| compound | symmetry | case | method | remark | result | experimental value |
|---|---|---|---|---|---|---|
| Nb4 S6 Te2 Ti1 | P1̄ | (011̄) surface | DFT-r2SCAN | - | surface formation energy 0.42 J/m² | - |
| Bi2 In7 | P3̄1m | - | SCAN | doubtful | DOS within ~0.2 eV of E_F 0.471 states/eV per atom | - |
| Na3 Sc2 Se6 Tm1 | C2/m | - | DFT-r2SCAN | - | m_h* (∥ b) 0.45 m_0; hole eff. mass (a direction) 0.45 m_0; effective hole mass along the ab-plane normal 4.3 m_0 | - |
| MgTi2Ir | Fm-3m | - | optB88-vdW | - | average volume per atom 16.0 Å3/atom | - |
| ordered In₀.₂₅Al₀.₇₅As | P4̄3m | - | DFT-HSE06 | - | calculated minimum vertical gap between the valence and conduction bands 2.18 eV; calculated electronic band gap E_g with SOC included 2.06 eV; D_calc 4.26 g/cm^3; energy relative to the most stable decomposition products 12 meV per atom | - |
| tin disulfide | Fd3̄m | - | DFT-HSE06 | - | calculated minimum vertical gap between the valence and conduction bands 2.20 eV | SnS2 (CdI2 type (C6), P-3m1): smallest direct gap = 2.88 eV (direct transition, optical absorption) |
| hexagonal CuAlO₂(101̄0) on ZnGeAs₂(100) | - | - | r²SCAN+rVV10 with HSE06 band edges | - | barrier height for holes going from CuAlO₂ to ZnGeAs₂ -1.59 eV; barrier height for electrons going from ZnGeAs₂ to CuAlO₂ 0.897 eV | - |
| LiTlNpCl6 | P-31c | - | r²SCAN+rVV10 | - | electron DOS mass m_de 16 m_0; N_C (300 K) 1.6e+21 cm^-3; E(next same-spin CB) − E(lowest CB) 0.00 eV; E_CBM(opposite spin) − E_CBM 0.51 eV; m_h* 7.6 m_0; hole density-of-states effective mass 5.1 m_0 | - |
| Cr1 Li4 O6 Ta1 | C2 | - | r²SCAN+U | - | average volume per atom 9.1 Å3/atom | - |
| Bi2 Mg2 Sr1 | P3̄m1 | - | DFT-PBEsol | - | minimum optical phonon frequency ω_min at the Γ point (imaginary modes negative) 54.59 1/cm | - |
| hexagonal La2O3 | P-3m1 | N on O's site next to Sr on La's site | PBE0 | the host may rearrange around N_O–Sr_La(+2); the host may rearrange around N_O(+3); N_O(+3) may not be converged | E_bind for (N_O-Sr_La)•• formed from N_O••• + Sr_La′ (energy cost of separating the pair) 0.75 eV | - |
| Bi1 O6 Pt1 Ra1 | P312 | Oᵢ×, 27-atom cell, from the pure elements | DFT-r2SCAN | - | formation enthalpy 3.11 eV | - |
| Mo1 Ti4 | P2₁/m | - | DFT-r2SCAN | - | lattice parameter along the a axis 4.717 Å; unit-cell parameter b 4.353 Å; unit-cell parameter c 8.419 Å; D_calc 5.732 g/cm^3; nearest-neighbor distance averaged over all atoms 2.698 Å; β (conventional cell) 105.6 ° | - |
| Pb3 S4 Sn1 | R3̄m | - | DFT-HSE06 | - | average volume per atom 26.1 Å3/atom | - |
| Cr4GeSe8 | R-3m | - | DFT-r2SCAN | - | magnetic moment per atom 0.79 Bohr magnetons per atom | - |
| Na1 O12 P3 Sn2 | R3̄c | N_O, site 36f at 0.02 0.21 0.19, in the growth that favours it most | r²SCAN with HSE06 band edges | - | formation energy (E_F = E_g/2) 2.78 eV | - |
| La6Sn3O2 | I4/mmm | - | PBEsol+SOC | - | room-temperature resistivity 78.0 μΩ cm | - |
| ordered IrGa₀.₅Al₀.₅ | P4/mmm | - | DFT (LDA) | - | minimum optical phonon frequency ω_min at the Γ point (imaginary modes negative) 91.99 1/cm | - |
| La1 Pd1 Sb3 | Pbcm | - | r²SCAN+rVV10 | - | shear elastic modulus 37.3 GPa; Young modulus 95.9 GPa; ν 0.29; D_calc 7.79 g/cm^3; B 74.3 GPa; Ranganathan–Ostoja-Starzewski anisotropy index 0.13 | - |
| Ag3 Au12 Sc1 | P4/mmm | - | DFT-r2SCAN | - | absorption cross section per particle volume (C_abs/V) for a small sphere immersed in water, 400 to 700 nm 28 μm²/μm³; absorption cross section per particle volume (C_abs/V) for a small sphere immersed in water, 700 to 1350 nm 2.3 μm²/μm³ | - |
| B1 Cl4 K1 O12 S4 | Cc | - | DFT-r2SCAN | - | E above hull 5 meV per atom; cohesive energy per atom 3.99 eV atom⁻¹; D_calc 2.04 g/cm^3 | - |
| In2Ge2O7 | C2/m | (110) surface | DFT-r2SCAN | - | surface ionization potential 7.68 eV | - |
| Pt4 Y3 Zn2 | C2/m | - | DFT-r2SCAN | - | Re ε_r at 633 nm wavelength -2.5; ε_2 at 633 nm 16 | - |
| 2H-WSe2 | P63/mmc | - | optB88-vdW | - | sliding barrier ΔE_slide 2.44 meV/Å²; energy barrier for interlayer sliding at the more resistant gap if two exist 2.44 meV/Å² | - |